First-principles data

Formula, Space group, Case, Method, Remark, Result, measured
β-Ga2O3 (100) covered by ScRh3, -, -, DFT (r2SCAN), -, interface energy per unit area -0.80 J m-2, -
monoclinic Mg6Sn5Bi, C2/m, "zinc-for-tin substitution (ZnSn) (site 3 of 3), 1 in every 10 substituted", hybrid DFT (HSE06), -, substitutional energy 0.10 eV, -
monoclinic MgP2O6, C2/m, -, DFT-PBEsol, -, lowest ω_opt(Γ) (< 0 if imaginary) -220.2 1/cm; onset energy of strong light absorption (abs. coeff. 10/μm) 6.598 eV; reflectance at 589 nm 7.268 %; refractive index at 589 nm 1.738; Im(ñ) at 589 nm 0.000; refractive index at 193 nm 2.069, "MgP2O6 (amorphous): refractive index 1.4974 (at 546.06 nm, melt-quenched glass)"
orthorhombic Ca2Ag3, Immm, -, optB88-vdW, doubtful: it includes the strain energy of another functional's geometry, ΔHf -0.37 eV atom⁻¹, -
Pnma LaYO3(100) on R-3m KDyS2(10-14), -, -, r2SCAN+rVV10, -, work of interfacial separation 0.987 J m-2; shortest distance across the interface 2.15 Å; potential step due to the interface dipole -0.202 eV, -
orthorhombic NbMnB3, Cmcm, -, DFT (r2SCAN), -, intraband plasma frequency 3.85 eV; rms Fermi velocity ⟨v_F²⟩^(1/2) 4.27 ×10⁵ m/s; bulk resistivity × electron mean free path 15.4 ×10⁻¹⁶ Ω m²; min. plasma freq. 2.81 eV; plasma frequency along the direction where it is highest 4.80 eV; ρλ product along the best axis 9.88 ×10⁻¹⁶ Ω m², -
orthorhombic Y5Co2Sb, Fmmm, -, DFT (r2SCAN), -, mean atoms-in-molecules (AIM) charge on Y 1.28 e; mean atoms-in-molecules (AIM) charge on Co -2.10 e; mean atoms-in-molecules (AIM) charge on Sb -2.20 e, -
monoclinic NiMoO4, P21/c, -, r2SCAN+U shifted to the HSE06 gap, -, "n (λ = 589 nm, E at 22° to a) 2.15; RI at 589 nm (along b) 2.19; n at 589 nm along the indicatrix axis 55° from the crystallographic c axis 2.21", -
monoclinic ordered Hg0.5Cd0.5Se0.75Te0.25, Pm, biaxially strained by -1.5% in the (100) plane, DFT (r2SCAN), -, a-axis lattice constant 7.327 Å; unit cell dimension b 4.361 Å; length of lattice vector c 7.567 Å; ρ 6.803 g cm⁻³; mean nearest-neighbour distance 2.669 Å; distance from selenium to the closest atom in its first coordination shell 2.627 Å, -
triclinic Li2W2O7, P-1, -, r2SCAN shifted to the HSE06 gap, -, "n(589 nm) at 39° from the b axis 1.96; n at 589 nm along the indicatrix axis 10° from the crystallographic c axis 2.05; n (λ = 589 nm, E at 37° to a) 2.07", -
TiPtO4, I41md, -, SevenNet-l3i5 (machine-learned potential), without LO-TO splitting, highest-frequency Γ mode without LO–TO splitting 757 1/cm, -
cubic Y3InN, Pm-3m, "(111) facet, terminated by a half layer of N over Y3In", DFT (r2SCAN), -, direction-averaged surface stress (tensile positive) 0.3 N/m, -